Formula, Symmetry, Method, Electron mobility μn in the solar cell [cm² V⁻¹ s⁻¹], μp in the cell [cm² V⁻¹ s⁻¹]
BiAsTeSe2, "R3m, no. 160", AMSET (on r2SCAN's bands), 1116.2, 194.5